DFT results

compound; symmetry; functional; result
Rb2CaCeO4; P2/m; r²SCAN; "Pugh's ratio B/G 1.82; longitudinal speed of sound 5.17 km s⁻¹; S-wave velocity VS 2.91 km s⁻¹; average acoustic velocity 3.24 km s⁻¹; Debye temperature θD 371 K; minimum lattice thermal conductivity κ_min 0.90 W/(m K)"
CuGa2Y; Cmcm, No. 63; r²SCAN; "reflectivity at 450 nm 44 %; reflectivity at 550 nm 46 %; reflectivity at 633 nm 48 %; reflectivity at 650 nm 50 %"